Q: What does r2SCAN+U give for BaFeTeO6 in #149?
A: The shear modulus is 39.4 GPa, the Young's modulus is 104 GPa, the Poisson ratio is 0.31, the density is 5.14 g/cm³, the hydrostatic bulk modulus is 88.9 GPa and the universal anisotropy index is 1.2.

Q: What does r2SCAN+rVV10 give for YIn3Te4 in R-3m?
A: The plasma frequency is 1.74 eV, the rms Fermi velocity is 4.36 ×10⁵ m/s, the resistivity times mean free path is 74.6 ×10⁻¹⁶ Ω m², the lowest plasma frequency is 1.00 eV, the highest plasma frequency is 2.01 eV and the resistivity times mean free path along best axis is 57.7 ×10⁻¹⁶ Ω m².

Q: What does DFT (r2SCAN) give for EuPt2As2 in #129?
A: The magnetic moment is 0.00 μB/atom.

Q: What does DFT (r2SCAN) give for LaPtCu4 in P-6m2?
A: The plasma frequency is 4.29 eV, the rms Fermi velocity is 5.30 ×10⁵ m/s, the resistivity times mean free path is 15.1 ×10⁻¹⁶ Ω m², the lowest plasma frequency is 3.48 eV, the highest plasma frequency is 5.58 eV and the resistivity times mean free path along best axis is 9.84 ×10⁻¹⁶ Ω m².

Task: estimate the HSE06+SOC result for electron transport in Ag2HgGeS4 in #7.
Answer: Seebeck coefficient at 600 K (doping 1e+18 per cm³) -358 μV/K, Seebeck coefficient at 600 K (doping 1e+19 per cm³) -174 μV/K and Seebeck coefficient at 600 K (doping 1e+20 per cm³) -55 μV/K

Q: What does DFT (PBEsol) give for Ni9AuSb2 in #123?
A: The magnetic moment is 0.02 μB/atom.

Task: estimate the r2SCAN+U result for CaCrTi(PO4)3 in R3c.
Answer: bulk modulus 140 GPa

Q: What does r2SCAN+D3(BJ) give for Ga8Te3Se5 in P3m1 (+4.5% biaxial strain in the (0001) plane) (remark: doubtful: the gap is so narrow that the bands may be crossed or inverted)?
A: The calculated smallest direct gap is 0.144 eV.